When 1T-HfTe2 (P-3m1) is calculated with r2SCAN+D3(BJ), the lowest Γ-point phonon frequency excluding acoustic modes (imaginary reported as negative) is 94.16 cm^-1. We ran r2SCAN meta-GGA on RaSrZrSnO₆ (F-43m) and found that its ΔE_hull is 27 meV/atom, its E_coh is 5.91 eV atom⁻¹, its density is 7.15 g/cc and its DFT+SOC formation energy is -2.980 eV atom⁻¹. We ran r2SCAN meta-GGA on Sr₃Pd₂Cu₃ (Cmcm) and found that its average vacancy-set energy is 1.15 eV. When the CsMgSbTe₃ (010) surface (Cmc2₁) is calculated with r2SCAN+rVV10, the VBM depth below vacuum is 2.8 eV. We ran r2SCAN meta-GGA on Ba8Pt5 (Amm2) and found that its shear modulus G is 13 GPa and its modulus of elasticity in tension is 34 GPa. We ran r2SCAN+rVV10 on C₁₈H₁₁BrCl₂N₂O (P-1) and found that its effective hole mass mh parallel to [1−10] is 8.5 m_0 and its hole mass along an axis tilted 6° from [110] is 14 m_0. We ran r2SCAN+rVV10 on cubic SrCl₂(110) covered by η′-Cu₆Sn₅(100) and found that its d_min (film–substrate) is 2.38 Å and its interfacial dipole energy is 1.07 eV. We ran r2SCAN+rVV10 shifted to the HSE06 gap on Na₃PuSb₂Te₆ (C2/m) and found that its refractive index along c* at a wavelength of 589 nm is 3.32, its refractive index at 589 nm for light polarized along b is 3.84 and its n (E ∥ a, λ = 589 nm) is 3.94.